First-principles data

Within PBEsol+DMFT, hexagonal NiB in #194 is found to have a Sommerfeld coefficient of 2.432 mJ/(mol K²). Within r2SCAN+rVV10, graphite (C) in #194 is found to have a density at 300 K of 2.26 g cm⁻³, a bulk modulus without zero-point or thermal effects of 38 GPa, a B(0 K) of 36 GPa, a B(300 K) of 34 GPa, a heat capacity at constant pressure (T = 300 K) of 8.5 J/(mol K) and a heat capacity per unit mass at 300 K of 0.708 J/g·K. In the lab, it shows a density of 3.51 g/cm³ (hexagonal diamond, theoretical density), a bulk modulus of 33 GPa (graphite, 298 K) and a heat capacity of 8.54 J/(mol K) (graphite, 298 K, constant pressure).